Within r²SCAN, Sc6Ir5Cu (space group Immm) is found to have a density of states at the Fermi energy of 0.39 per eV per atom.

Within r2SCAN+rVV10, Sr4AsS2Cl (space group I4/mmm) is found to have an E_hull of 16 meV/atom, a cohesive energy of 4.52 eV per atom and a ρ_calc of 3.82 g/cm³.

Within r²SCAN, La3Tl (space group Pm-3m) is found to have a Re εr at 633 nm wavelength of -12 and an imaginary part of the relative permittivity at 633 nm of 24.

C12H12BBrCdN8 (space group P4/n) was studied in r2SCAN+rVV10, where its bulk modulus divided by modulus of rigidity equals 2.21, its vl equals 4.29 km/s, its S-wave velocity VS equals 2.28 km/s, its average sound speed v_avg equals 2.55 km/s, its Debye temperature (ΘD) equals 346 K and its κph,min equals 1.0 W m-1 K-1.

Within r²SCAN, Ag7Al3 (space group C2/m) (+2.25% [001]/[010] shear strain) is found to have a theoretical energy band gap of 0.00 eV.

Within r2SCAN+rVV10, tetradymite Bi2Te2S is found to have an interlayer sliding barrier of 2.08 meV/Å² and an energy barrier for interlayer sliding at the more resistant gap if two exist of 2.08 meV/Å².

InBSb2 (space group P3m1) was studied in MACE-MPA-0 (machine-learned potential), where its single-crystal elastic constant C44 equals 20.74 GPa, its Poisson's ratio from the Hill-averaged bulk and shear moduli equals 0.328, its estimated Vickers hardness (empirical correlation) equals 2.716 GPa, its longitudinal wave speed cL in a polycrystal equals 3.475 km/s, its polycrystalline shear wave velocity equals 1.756 km/s and its ΘD (elastic) equals 197.2 K.

Within r2SCAN+rVV10, Ag2HgCl5 (space group C2/c) (remark: the magnetic order is undecided) is found to have a maximum atomic magnetic moment μ_max of 0.35 μB, a Js of 0.00 T and an E(lowest non-FM order) − E(FM) of -2 meV per magnetic atom.